Pu-Al compound PuAl2 (#65) by MS1 => net magnetic moment 0.00 μB per atom